We ran self-consistent phonons (a learned potential corrected by r²SCAN, on DFT's structure as the potential relaxed it when warm) on Hg4PdSr [Cmcm, #63] (temperature: 300) and found that its temperature from which it is stable by SCPH in a potential corrected to r2SCAN is 0.0 K and its anharmonicity σ, without zero-point motion, at 300 K by SCPH in a potential corrected to r2SCAN is 0.37.